{"compound": "Cl5KLiNp", "space_group": "C2/c", "method": "r2SCAN+rVV10", "effective density of valence states at 300 K [per cm³]": 4.2e+20, "distance to the next valence band of its spin [eV]": 0.00, "distance to the valence top of the other spin [eV]": 2.89}
{"compound": "Ag3As2O8", "space_group": "P1", "method": "r2SCAN", "effective density of valence states at 300 K [per cm³]": 1.5e+20, "distance to the next valence band of its spin [eV]": 0.16, "distance to the valence top of the other spin [eV]": 0.10}
{"compound": "Cl4KTi", "space_group": "C2/c", "method": "r2SCAN+U+rVV10", "effective density of valence states at 300 K [per cm³]": 1.3e+20, "distance to the next valence band of its spin [eV]": 0.00, "distance to the valence top of the other spin [eV]": 1.73}
{"compound": "C8H16CuN8Ni", "space_group": "P-1", "method": "r2SCAN+rVV10", "effective density of valence states at 300 K [per cm³]": 1e+21, "distance to the next valence band of its spin [eV]": 0.77, "distance to the valence top of the other spin [eV]": 0.42}
{"compound": "Br2Cs2I4V", "space_group": "P-1", "method": "r2SCAN+U+rVV10", "effective density of valence states at 300 K [per cm³]": 8.6e+19, "distance to the next valence band of its spin [eV]": 0.08, "distance to the valence top of the other spin [eV]": 0.01}
{"compound": "RbLiNbCl6", "space_group": "P-31c", "method": "r2SCAN+rVV10", "effective density of valence states at 300 K [per cm³]": 1.2e+21, "distance to the next valence band of its spin [eV]": 0.00, "distance to the valence top of the other spin [eV]": 2.60}
{"compound": "NiO11P4", "space_group": "P2_1/c", "method": "r2SCAN+U", "effective density of valence states at 300 K [per cm³]": 1.3e+21, "distance to the next valence band of its spin [eV]": 0.00, "distance to the valence top of the other spin [eV]": 0.27}
{"compound": "O6OsRuSr", "space_group": "P312", "method": "r2SCAN", "effective density of valence states at 300 K [per cm³]": 2.3e+19, "distance to the next valence band of its spin [eV]": 0.48, "distance to the valence top of the other spin [eV]": 0.67}